With PBE0+SOC, we obtain for In2GaAlSb4 in R3m a unit-cell volume (hexagonal axes) of 766.3 Å³ and a number of atoms in the cell of 24.

With DFT-PBEsol, we obtain for alpha-GeS in Pnma a unit-cell volume (Z = 4) of 156.6 Å³.

Calculations on BiYO3 in Pmm2 with PBE+D3(BJ) yield a unit-cell volume of 82.84 Å³ and a number of formula units Z of 1.

With DFT (r2SCAN), we obtain for Na2Ba2O in Ibam a unit-cell volume of 888.8 Å³ and a number of formula units Z of 4.

With DFT-PBE, we obtain for Sc2CoNiGa2 in Pmc21 a unit-cell volume of 188.5 Å³ and a number of formula units Z of 2.

With DFT-PBEsol, we obtain for ZrTi4N5 in I4/mmm a unit-cell volume of 197.7 Å³ and a number of formula units Z of 2.

With DFT (r2SCAN), we obtain for Pb3Mo15Se19 in P21/m a unit-cell volume of 1712 Å³ and a number of atoms in the cell of 74.

Calculations on Pb2Mg2SSe3 in P3m1 with hybrid DFT (HSE06) yield a unit-cell volume of 248.3 Å³ and a number of formula units Z of 1.

Calculations on Co4IrRhSi2 in P-4m2 with DFT-PBEsol yield a unit-cell volume of 92.46 Å³ and a number of atoms in the cell of 8.

With DFT-PBEsol, we obtain for spinel MnIn2O4 (remark: not the ground state) a unit-cell volume of 733.2 Å³, a number of atoms in the cell of 56 and a volume per atom of 13.09 Å³.

Calculations on Ba2Al7Si in P4mm with DFT (r2SCAN) yield a unit-cell volume (Z = 1) of 231.0 Å³.

Calculations on PdNiSi in P63/mmc with revPBE yield a unit-cell volume (Z = 2) of 77.81 Å³ and a volume per atom of 12.97 Å³.